{"compound": "monoclinic Ca5P8", "space_group": "C2/m, monoclinic", "system": "Se-for-P substitution (SeP), site 4i at 0.28 0 0.74", "method": "r2SCAN with HSE06 band edges", "number of unpaired electrons (q = +1)": 0.00, "number of unpaired electrons (q = 0)": 1, "number of unpaired electrons (q = -1)": 0.00}
{"compound": "tetragonal Hf2Si(101)/cubic Cu(100) interface, fit 3", "method": "r2SCAN+rVV10", "work of interfacial separation [J/m²]": 3.42, "shortest film–substrate distance [Å]": 2.30, "V_CPD [eV]": -1.12}
{"compound": "tetragonal Nb3B2", "space_group": "P4/mbm, tetragonal", "method": "r2SCAN", "Tc (μ* = 0.10) [K]": 0.00, "Tc (μ* = 0.16) [K]": 0.00}
{"compound": "zinc-blende MgS", "experimental value": "MgS (rock-salt, Fm-3m): formation enthalpy = -351 kJ/mol (298 K)", "method": "PBE", "enthalpy of formation [eV/atom]": -1.4}
{"compound": "trigonal Pt2S3Te", "space_group": "P3m1, trigonal", "method": "vdW-DF3-opt2", "enthalpy of formation [eV/atom]": -0.4}
{"compound": "orthorhombic GaMg6Ge2", "space_group": "Immm, orthorhombic", "method": "r2SCAN+rVV10", "signed spin polarisation of the current (majority +, minority −) [%]": 0.00, "rms Fermi velocity [10⁵ m/s]": 6.02, "lowest intraband plasma frequency over all polarization directions [eV]": 3.14, "resistivity × mean free path (ρλ) [10⁻¹⁶ Ω m²]": 28.5, "ρ0λ along the optimal transport axis [10⁻¹⁶ Ω m²]": 24.7, "resistivity–mean free path product along the least favorable axis [10⁻¹⁶ Ω m²]": 31.5}
{"compound": "orthorhombic PdAgBrF2", "space_group": "Cmcm, orthorhombic", "method": "r2SCAN", "shortest Pd–F bond length [Å]": 2.00, "shortest Ag–F bond length [Å]": 2.46, "shortest Pd–Br bond length [Å]": 2.66}
{"compound": "cubic InLiCs2F6", "space_group": "Fm-3m, cubic", "method": "r2SCAN shifted to the HSE06 gap", "direct absorption onset at α = 10 μm⁻¹ [eV]": 8.09, "direct absorption coefficient at 589 nm [per μm]": 0.00, "η_max of an ideal 0.5 μm thick solar cell (direct transitions only) [%]": 0.0}
{"compound": "orthorhombic CuRh2Ca2", "space_group": "Immm, orthorhombic", "method": "r2SCAN", "N(EF) [per eV per atom]": 0.49}
{"compound": "tetragonal Ga2LiSc2", "space_group": "P4/mbm, tetragonal", "method": "SCAN", "remark": "doubtful: it includes the strain energy of another functional's geometry", "enthalpy of formation [eV/atom]": -0.5}
{"compound": "Sn2V2STe7", "space_group": "P3m1", "method": "r2SCAN+D3(BJ)", "magnetic moment per atom [μB per atom]": 0.2}
{"compound": "monoclinic In21Pd10La4", "space_group": "C2/m, monoclinic", "method": "r2SCAN", "shortest Pd–In bond length [Å]": 2.67, "shortest La–In bond length [Å]": 3.22}
{"compound": "cubic AlTi3C4", "space_group": "Pm-3m, cubic", "method": "r2SCAN", "Ti 3d electron count per atom (filled states)": 2.7, "Al 3p electron count per atom (filled states)": 1.6, "C 2p electron count per atom (filled states)": 3.4, "occupied C 2p band center relative to the Fermi level [eV]": -2.44}
{"compound": "Ni6SnSb", "space_group": "P4/mmm", "method": "r2SCAN", "bare conduction-electron plasma energy Ep [eV]": 3.11, "lowest bare plasma energy over all polarisations [eV]": 2.93, "position of the lowest plasmon resonance [eV]": 16.67, "Q_LSP (−ε′/ε″) at 633 nm": 0.61, "solar energy absorption of an opaque layer [%]": 38, "visible light transmittance of a 10 nm film [%]": 28}
{"compound": "orthorhombic Zn4MgSe5", "space_group": "Pmn2_1, orthorhombic", "system": "ion: Mn2+", "method": "r2SCAN+U, scaled to measurement", "Eem(Mn²⁺) from r²SCAN+U [eV]": 1.76}
{"compound": "monoclinic Au2Cu2Ni", "space_group": "C2/m, monoclinic", "method": "r2SCAN", "enthalpy of formation [eV/atom]": 0.0}
{"compound": "orthorhombic GaCuHf", "space_group": "Pnma, orthorhombic", "method": "SevenNet-0 (machine-learned potential)", "volume [Å^3/atom]": 16}
{"compound": "La5W2O12", "space_group": "C2/m", "method": "HSE06", "clamped-ion dielectric permittivity ε(∞)": 4.57, "index of refraction": 2.14, "optical birefringence": 0.328, "R (below Eg)": 0.131, "high-frequency polarizability α∞ [Å³ per formula unit]": 37.9}
{"compound": "tetragonal Al2Ga2PbBaSe8", "space_group": "P422, tetragonal", "method": "r2SCAN+rVV10", "ΔE_mix vs. P4/nbm PbGaAlSe4 and P4/nbm BaGaAlSe4 [meV atom⁻¹]": 3.640}
{"compound": "Fd-3m LaPt2(111) on Pnma Ni2Si(001)", "method": "r2SCAN+rVV10", "work of interfacial separation [J/m²]": 3.38, "shortest film–substrate distance [Å]": 2.38, "V_CPD [eV]": -1.16}
{"compound": "CaNiSi2", "space_group": "Cmcm", "system": "(110) surface, ending in Ca over Si", "method": "r2SCAN", "electron work function [eV]": 3.0}
{"compound": "tetragonal Au2NbZr5", "space_group": "P-4m2, tetragonal", "method": "HSE06", "near-Fermi-level density of states (DOS, window half-width ≈ 0.2 eV) [states/eV per atom]": 0.616, "polycrystalline shear modulus in the Voigt-Reuss-Hill approximation [GPa]": 73.16, "VRH Young's modulus [GPa]": 186.2, "C11 [GPa]": 256.9, "C12 [GPa]": 68.36, "C13 [GPa]": 75.45}
{"compound": "cubic AuCaSrSb", "space_group": "F-43m, cubic", "system": "Sb-121 Mossbauer data", "method": "r2SCAN+rVV10", "Sb Mössbauer shift δ (w.r.t. InSb) [mm/s]": 0.80, "quadrupolar coupling constant at the Sb nucleus [mm/s]": 0.00}
{"compound": "Bi2Te2Se/In2Se3-oct bilayer", "method": "r2SCAN+rVV10", "interlayer binding energy per unit area [meV Å⁻²]": 13.9, "interfacial distance [Å]": 3.48, "potential step due to the interface dipole [eV]": -0.216}
{"compound": "tetragonal Ga2Pd9Mg", "space_group": "P4/mmm, tetragonal", "method": "r2SCAN", "N(EF) [per eV per atom]": 0.89}
{"compound": "Pd(001) bonded to PbF2(111)", "method": "r2SCAN+rVV10", "remark": "this method failed a lab check: a work of adhesion's change between two substrates", "work of separation (WoS) [J/m²]": 0.89, "work of adhesion (capped at twice the metal surface energy) [J/m²]": 0.89, "wetting angle [degrees]": 125}
{"compound": "monoclinic NpCe2Rb3S6", "space_group": "C2/m, monoclinic", "method": "r2SCAN+rVV10", "effective electron mass in the b direction [m0]": 0.78, "electron effective mass me* at 16° to [101] [m0]": 0.79, "electron effective mass me* at 11° to [10−1] [m0]": 0.81}
{"compound": "Sc2PdGa3", "space_group": "Fmmm", "method": "r2SCAN", "N(EF) [per eV per atom]": 0.57}
{"compound": "tetragonal CrSrF4", "space_group": "I4/mcm, tetragonal", "system": "neutral Sr interstitial (Sr(i)), 24-atom cell", "method": "LAK", "total magnetization of the cell [μ_B]": 18, "largest local magnetic moment (spin contribution) [μ_B]": 4.570}
{"compound": "cubic NbTa", "space_group": "Pm-3m, cubic", "method": "r2SCAN", "volume-normalized absorption cross section of a small nanosphere in water (400–700 nm) [μm²/μm³]": 16, "volume-normalized absorption cross section of a small nanosphere in water (700–1350 nm) [μm²/μm³]": 4.3}
{"compound": "cubic PrMg2(110)/cubic In2O3(110) interface", "method": "r2SCAN+rVV10", "shortest film–substrate distance [Å]": 1.95, "interface dipole potential step ΔV [eV]": -0.61}
{"compound": "orthorhombic Ru2GdB2", "space_group": "Fddd, orthorhombic", "method": "r2SCAN", "rms displacement of Gd along the a axis at 298 K [Å]": 0.096, "root mean square displacement (RMSD) of Gd along the crystallographic b axis at 298 K [Å]": 0.072, "rms displacement of Gd along c at 298 K [Å]": 0.094, "rms displacement of Ru along the a axis at 298 K [Å]": 0.071, "root mean square displacement (RMSD) of Ru along the crystallographic b axis at 298 K [Å]": 0.074, "rms displacement of Ru along c at 298 K [Å]": 0.067}